First-principles data

* LaYAgZn (space group P4mm): r2SCAN L* (CIELAB colour) 78, CIELAB red-green coordinate a* 5, CIELAB b* 0.00, colour coordinate C* (CIELAB) 5
* hexagonal Ti3MnPd2Al3 (space group P-62m): r2SCAN volume-normalized absorption cross section of a small nanosphere in water (400–700 nm) 12 μm²/μm³, volume-normalized absorption cross section of a small nanosphere in water (700–1350 nm) 3.6 μm²/μm³
* tetragonal La2AuIn7 (space group P4mm): r2SCAN L* (CIELAB colour) 83, CIELAB red-green coordinate a* 0.00, CIELAB b* 0.00, colour coordinate C* (CIELAB) 0.00
* NbPt2 (space group Immm), (001) surface, ending in Pt over Nb: r2SCAN perpendicular relaxation of the outermost platinum atoms away from the slab's central plane -0.05 angstrom
* CaFe2O4-type BaDy2O4: r2SCAN (remark: 4f moments left out) net spin moment 0.00 μB per atom
* orthorhombic La4RhGa3 (space group Pmm2): r2SCAN Ga 4s orbital occupancy per atom 1.1, Ga 4s-band center vs. EF (occupied states) -5.99 eV, Ga 4p orbital occupancy per atom 2.1, Ga 4p-band center vs. EF (occupied states) -1.56 eV
* monoclinic La4N2Te2S (space group C2/m), hole transport: r2SCAN+SOC (remark: The undoped crystal's own electrons and holes change the coefficient by 10 μV/K or more up to 10¹⁹ per cm³ at 900 K, and the second set's often at heavier doping and lower temperature too. Those values hang on the gap, and on giving electrons and holes the same relaxation time. r2SCAN usually makes a gap too narrow. HSE06 gives these bands a gap of 1.10 eV) (S²σ/τ)_max at room temperature subject to abs(S) ≥ 100 μV/K 5.1 ×10¹⁰ W/(m K² s)
* ScZrNiCu (space group Amm2): r2SCAN average QTAIM atomic volume of Sc 11.4 Å3, average QTAIM atomic volume of Zr 15.8 Å3, average QTAIM atomic volume of Ni 20.3 Å3, average QTAIM atomic volume of Cu 20.2 Å3
* orthorhombic LiNpSbS4 (space group Imma): r2SCAN+rVV10 cell volume per atom 24.8 A^3/atom
* ScSi(010)/Si(001) contact with In dopant atoms on interfacial Si sites, 1.69 x 10^14 cm^-2: r2SCAN (remark: a nearly equal site gives another shift; a lone dopant may differ; an idealized interface; this method failed its lab check) total energy with the impurity replacing Si in the interior of Si minus that with it at the main interface site 0.95 eV, relative energy (Si site in the 7th atomic layer of Si vs. main interface site) 0.77 eV, E_rel (substitutional, Si atomic layer 3, main interface site = 0) 0.08 eV, relative energy (Si site in the 2nd Si atomic layer vs. main interface site) 0.00 eV, energy of the substitutional solute in the first atomic layer on the Si side, relative to the primary interface site 0.46 eV, energy relative to the main interface site (Si site, third atomic layer of ScSi) 0.76 eV
* orthorhombic Sr2Ge (100) on top of rhombohedral ScBO3 (10-11): r2SCAN+rVV10 work of separation per unit area 1.12 J m-2, minimum interfacial distance 2.45 angstrom, interface dipole -0.481 eV
* orthorhombic TiTa4W3 (space group Pmmm): r2SCAN density of states at the Fermi level with spin-orbit coupling 0.84 per eV per atom, cohesive energy with SOC 7.25 eV atom⁻¹